SrAg2SiSe2S2 (C2)
functional: r2SCAN shifted to the HSE06 gap
n(589 nm) for E ⊥ bc: 2.51
index of refraction for b-polarized light (589 nm): 2.69
c-axis refractive index at 589 nm: 2.73

AgMgInSe3 (Cm)
functional: r2SCAN+rVV10 shifted to the HSE06 gap
index of refraction for b-polarized light (589 nm): 2.62
RI at 589 nm (vibration direction 3° from a): 2.72
index of refraction at 589 nm almost perpendicular to the ab-plane: 2.79

NpTaO5 (C2/c)
functional: r2SCAN shifted to the HSE06 gap
refractive index at 589 nm in a direction 18° from the b axis: 2.14
RI at 589 nm (17° from the c axis): 2.15
refractive index at 589 nm nearly parallel to a*: 2.30

CaGeTe2 (R-3m)
functional: r2SCAN+rVV10 shifted to the HSE06 gap
index of refraction at 589 nm for light polarized perpendicular to the c-axis: 4.73
c-axis refractive index at 589 nm: 4.00

Tl3Sr2PaO6 (C2/m)
functional: r2SCAN shifted to the HSE06 gap
refractive index n for 589 nm light polarised normal to (001): 2.44
a-axis refractive index at 589 nm: 2.50
index of refraction for b-polarized light (589 nm): 2.51

NiPS4 (P-1)
functional: r2SCAN+rVV10 shifted to the HSE06 gap
RI at 589 nm (34° from the c axis): 2.32
refractive index at 589 nm nearly parallel to a*: 2.06
refractive index at 589 nm in a direction 46° from the b axis: 2.28

CsGaS3 (P21/c)
functional: r2SCAN+rVV10 shifted to the HSE06 gap
RI at 589 nm (vibration direction 7° from a): 2.02
index of refraction for b-polarized light (589 nm): 2.08
index of refraction at 589 nm almost perpendicular to the ab-plane: 2.21

C2H2KN9 (P21/c)
functional: r2SCAN+rVV10 shifted to the HSE06 gap
refractive index n for 589 nm light polarised normal to (001): 1.54
index of refraction for b-polarized light (589 nm): 1.81
a-axis refractive index at 589 nm: 1.91

post-perovskite Al2O3
functional: r2SCAN shifted to the HSE06 gap
a-axis refractive index at 589 nm: 1.80
index of refraction for b-polarized light (589 nm): 1.77
c-axis refractive index at 589 nm: 1.78
lab value: Al2O3 (phase not stated): refractive index = 1.771 (single crystal, at 546.1 nm, in the basal plane, 300 K); Al2O3 (sapphire, R-3c): refractive index = 1.77 (single crystal, at 500 nm, along c)

Rb2TeCl2F4 (I4/mmm)
functional: r2SCAN+rVV10 shifted to the HSE06 gap
index of refraction at 589 nm for light polarized perpendicular to the c-axis: 1.58
c-axis refractive index at 589 nm: 1.99

CaMn2SnO6 (R3)
functional: r2SCAN+U shifted to the HSE06 gap
index of refraction at 589 nm for light polarized perpendicular to the c-axis: 3.24
c-axis refractive index at 589 nm: 3.37

Na4SrCl6 (Cmcm)
functional: r2SCAN shifted to the HSE06 gap
a-axis refractive index at 589 nm: 1.65
index of refraction for b-polarized light (589 nm): 1.64
c-axis refractive index at 589 nm: 1.64